First-principles data

With HSEsol, we obtain for Ba$_{6}$Al$_{4}$(B$_{6}$O$_{13}$)(B$_{6}$O$_{14}$)(BO$_{3}$)$_{2}$ (P$\bar{1}$) a cell volume V of 1399 Å³, a number of atoms in the cell of 114 and a volume per atom of 12.27 Å³.
Calculations on In$_{3}$GaP$_{3}$As (R3m) with GFN1-xTB (tight binding) yield a cell volume V (hexagonal axes) of 613.9 Å³, a number of formula units Z of 3 and a volume per atom of 25.58 Å³.
With PBE+U, we obtain for BiMn$_{2}$NiO$_{6}$ (Cmcm) a cell volume V (40 atoms) of 528.4 Å³ and a volume per atom of 13.21 Å³.
Calculations on ordered Ge$_{0.75}$Si$_{0.25}$ (P$\bar{4}$m2) with MS2 yield a cell volume V (4 atoms) of 88.29 Å³.